First-principles data

Sr2Cu2HfS5 (space group C2/m) by DFT (r2SCAN) → unit-cell volume (Z = 2) 412.2 Å³, volume per atom 20.61 Å³